First-principles data

Q: What does r2SCAN meta-GGA give for hafnium manganese phosphide (HfMn₄P₂) (space group P4₂/mnm)?
A: The calculated energy gap including spin-orbit interaction is 0.00 eV.

Q: What does HSE06 hybrid DFT give for AuSbAs₂ (space group R3m)?
A: The calculated energy gap including spin-orbit interaction is 0.00 eV.

Q: What does HSE06 hybrid DFT give for a random solid solution of Al₀.₆₂₂Ga₀.₃₇₈Sb (space group F-43m)?
A: The calculated energy gap including spin-orbit interaction is 1.31 eV, the calculated Eg^dir is 1.64 eV and the calculated band-gap bowing is 0.39 eV.

Q: What does r2SCAN meta-GGA give for thallium protactinium osmium oxide (Tl₂PaOs₃O₁₂) (space group R-3m)?
A: The calculated energy gap including spin-orbit interaction is 0.00 eV.